Q: What does DFT (LDA) give for La2SiGe [P21/m] (remark: doubtful: it includes the strain energy of another functional's geometry)?
A: The energy of mixing from LaGe and LaSi in the Cmcm structure is 8.657 meV/atom.